monoclinic La₇Ir₄Pd (space group Cm, #8)
functional: DFT-r2SCAN
volume per atom: 28.3 Å³/atom

monoclinic Na₆CdGe₂ (space group C2/m, #12)
functional: DFT-r2SCAN
N_4d(E_F) of Cd in states/(eV·Cd atom): 0.002
N_4s(E_F) of Ge in states/(eV·Ge atom): 0.003
N_4p(E_F) of Ge in states/(eV·Ge atom): 0.12

triclinic C₁₄H₁₈BrNO₃S (space group P-1, #2)
functional: r²SCAN+rVV10
enthalpy of formation: -0.17 eV/atom

hexagonal YPd₂Al (space group P6₃/mmc, #194)
functional: DFT-r2SCAN
λ_e-ph: 0.38
relative contribution of the three lowest phonon branches to λ: 23 %
superconducting T_c: 0.18 K
superconducting critical temperature T_c (anisotropic calculation): 0.22 K
McMillan T_c: 0.21 K
superconducting transition temperature from the Allen–Dynes formula: 0.22 K

KTlCeBr6 (space group P42nm)
functional: r²SCAN+rVV10
average QTAIM atomic volume of K: 22.1 Å^3
average QTAIM atomic volume of Tl: 32.4 Å^3
average QTAIM atomic volume of Ce: 18.8 Å^3
average QTAIM atomic volume of Br: 43.6 Å^3

tetragonal Pt₅AlSb (space group P4/mmm, #123), Mössbauer signal from 121Sb nuclei
functional: DFT-r2SCAN
Sb Mössbauer shift δ (w.r.t. InSb): 2.83 mm/s
Mössbauer quadrupole coupling of antimony: 1.02 mm/s
electric field gradient (EFG) V_zz at antimony nuclei: -2.33 ×10²¹ V/m²
EFG asymmetry (Sb): 0.00

orthorhombic CaCu₂Si (space group Cmcm, #63)
functional: DFT-r2SCAN
optical absorption per unit volume of a small spherical particle in water between 400 and 700 nm: 22 μm²/μm³
optical absorption per unit volume of a small spherical particle in water between 700 and 1350 nm: 9.8 μm²/μm³

La2Pt4CuAl3 (space group P-4m2)
functional: DFT-r2SCAN
resistivity × MFP, worst axis: 36.3 ×10⁻¹⁶ Ω m²

monoclinic SnSiSe₃ (space group P2₁/c, #14), substitutional P on the Si site (P_{Si})
functional: DD-RSH-CAM
(+1/-1) charge transition level above the VBM: 1.17 eV
(+1/-1) charge transition level below the CBM: 1.21 eV

monoclinic ordered In₀.₁₂₅Al₀.₈₇₅N (space group Cm, #8), N vacancy (V_{N}), 4b (0.03, 0.27, 0.19)
functional: r²SCAN with HSE06 band edges
remark: further charges may be stable
number of unpaired electrons per defect of charge +3: 0.00
number of unpaired electrons per defect of charge +2: 1
number of unpaired electrons per defect of charge +1: 0.00
number of unpaired electrons per defect of charge 0: 1
number of unpaired electrons per defect of charge -1: 0.00

orthorhombic Sc₂TeSe₂ (space group Immm, #71), Sc vacancy (V_{Sc})
functional: r²SCAN+rVV10 with HSE06 band edges
zero-phonon energy for electron capture at a centre of charge +1: 0.92 eV
classical barrier for electron capture by multiphonon emission at a center of charge +1: 0.01 eV

rhombohedral Ba₂NiTeO₆ (10-14) surface (space group R-3m, #166), terminated by half a layer of Ba over O, from the bulk band edges
functional: r²SCAN+U
surface EA: 1.41 eV

dolomite-type MgSn(BO₃)₂, n-type carriers
functional: HSE06+SOC
(S²σ/τ)_max at T = 300 K: 3.8 ×10¹⁰ W/(m K² s)
(S²σ/τ)_max at T = 600 K: 11 ×10¹⁰ W/(m K² s)
(S²σ/τ)_max at T = 900 K: 19 ×10¹⁰ W/(m K² s)

orthorhombic MgB₂C₂ (112) surface (space group Cmce, #64), terminated by half a layer of B₄C₂ over C, from the bulk band edges
functional: DFT-r2SCAN
E_vac − E_VBM: 4.32 eV

La3SnO6 (space group R-3), holes
functional: r²SCAN+SOC
remark: The holes are so heavy that they may hop rather than move in bands, which the calculation assumes
(S²σ/τ)_max at T = 300 K: 4.8 ×10¹⁰ W/(m K² s)
(S²σ/τ)_max at T = 600 K: 3.5 ×10¹⁰ W/(m K² s)
(S²σ/τ)_max at T = 900 K: 2.6 ×10¹⁰ W/(m K² s)

rhombohedral copper germanate (CuGeO₃) (space group R-3, #148)
functional: r²SCAN and HSE06
ion-clamped dielectric constant: 2.67
ε_ionic: 1.76
refractive index (RI): 1.63
birefringence: 0.032
R (below E_g): 0.058
optical polarizability: 7.26 Å³ per formula unit
experimental value: CuGeO3 (Pmma): electronic permittivity = 3.5 (along x, axis labelled x in source)

tetragonal La₄Au₃Sb₈ (space group P-4m2, #115)
functional: r²SCAN+rVV10
interband ε_2 averaged over 800–2500 nm: 20

monoclinic CrTiF₆ (space group C2/m, #12)
functional: DFT-HSE06
size of the largest magnetic moment inside any chromium atomic sphere: 2.45 Bohr magnetons
size of the largest magnetic moment inside any titanium atomic sphere: 0.72 Bohr magnetons

orthorhombic Rb₂BaNpO₅ (space group Immm, #71)
functional: r²SCAN+U
unsigned quadrupole coupling constant (QCC) of Ba: 91.1 MHz
highest zero-field quadrupole resonance frequency of the Ba nuclei: 46.3 MHz

hexagonal Zr₅MnAs₃ (space group P6₃/mcm, #193)
functional: DFT-r2SCAN
volume per atom: 18.5 Å³/atom

monoclinic K₂BrF₈ (space group C2/m, #12)
functional: r²SCAN shifted to the HSE06 gap
real part of the refractive index for E ∥ b at 589 nm: 1.54
589 nm refractive index along an indicatrix axis inclined at 24° to a: 1.55
refractive index at 47° from [001] at a wavelength of 589 nm: 1.69

cubic Mn₂RuSn (110) surface (space group F-43m, #216), thickness t = 8.6 Å
functional: DFT-r2SCAN
density of states N(E) averaged over approximately E_F ± 0.2 eV: 0.463 states/eV per atom
spin polarization around the Fermi energy: 56.10 %
largest local magnetic moment (spin contribution): 3.841 Bohr magnetons

tetragonal Ni₅AuAl₄ (space group P4/mmm, #123)
functional: DFT-r2SCAN
ε_1 at 633 nm: -5.0
imaginary part of the relative permittivity at 633 nm: 11

tetragonal CsRb₂PdF₅ (space group P4/mbm, #127), n-type carriers
functional: r²SCAN+SOC
remark: The electrons are so heavy that they may hop rather than move in bands, which the calculation assumes
(S²σ/τ)_max at T = 300 K: 1.7 ×10¹⁰ W/(m K² s)
(S²σ/τ)_max at T = 600 K: 0.89 ×10¹⁰ W/(m K² s)
(S²σ/τ)_max at T = 900 K: 0.60 ×10¹⁰ W/(m K² s)